First-principles data

We ran PBE+D3 on Al2PSb [P-4m2, #115] (uniaxially strained by +1.5% along [001]) and found that its orientationally averaged effective hole mass (harmonic average) is 0.238 m_e.